First-principles data

When trigonal BaCaMg2Si2 (space group P-3m1) is calculated with r²SCAN, the mean Ba Bader volume is 30.8 Å³, the mean Ca Bader volume is 14.5 Å³, the mean Mg Bader volume is 8.4 Å³ and the mean Si Bader volume is 47.2 Å³.
When triclinic Cr2Ti2O7 (space group P-1) is calculated with r²SCAN+U, the mean atomic volume is 10 Å3/atom.
When a vacant Sn site (Va_{Sn}) in monoclinic AgSnO(AsO4) (space group C2/c) is calculated with r²SCAN with HSE06 band edges, the number of unpaired electrons (q = -1) is 1 and the number of unpaired electrons (q = -2) is 0.00.
We ran r²SCAN on monoclinic CoNbO4 (space group C2/m) and found that its bulk modulus B_0 is 195 GPa.
We ran HSE06+D3 on an ultrathin sheet of rhombohedral ScI3 (space group R-3) (4-layer stack) and found that its energy of cleavage is 0.1 J m-2.
When a native O interstitial (O_{i}) in trigonal CaAs2O6 (space group P-31m) is calculated with r²SCAN with HSE06 band edges (remark: further charges may be stable), the (0/−2) transition level above the valence band is 4.69 eV and the (0/−2) transition level below the conduction band is 1.02 eV.
When VFe5Si2 (space group R-3m) is calculated with r²SCAN, the number of electrons in occupied 3d states per V atom is 3.9, the E_F-referenced center of mass of the occupied V 3d partial DOS is -2.91 eV, the number of electrons in occupied 3d states per Fe atom is 7.0, the E_F-referenced center of mass of the occupied Fe 3d partial DOS is -2.33 eV, the number of electrons in occupied 3p states per Si atom is 3.1 and the E_F-referenced center of mass of the occupied Si 3p partial DOS is -4.83 eV.
We ran r²SCAN and r²SCAN+rVV10 on monoclinic Sn4Se3S (space group Pm) and found that its high-frequency dielectric constant ε_∞ is 14.4, its lattice contribution to the permittivity ε_latt is 15.7, its real part of the refractive index is 3.80, its n_max − n_min is 0.258, its below-gap reflectance is 0.340 and its electronic polarizability is 41.5 Å³ per formula unit.
When O'3-NaNiO2 is calculated with r²SCANh, the calculated VBM–CBM gap is 1.7 eV.
We ran GGA-PBEsol on orthorhombic Zn3SeTe2 (space group Pmm2) (remark: doubtful) and found that its static dielectric constant κ is 11.
When rhombohedral Gd7O12 (space group R-3) (T = 300 K) is calculated with r²SCAN, the 50% thermal conductivity accumulation frequency is 50 1/cm and the 90% thermal conductivity accumulation frequency is 120 1/cm.
When Ag2AuF6 (space group P21/c) is calculated with r²SCAN, the average net Bader charge per Ag atom is 1.09 e, the average net Bader charge per Au atom is 1.51 e and the average net Bader charge per F atom is -0.61 e.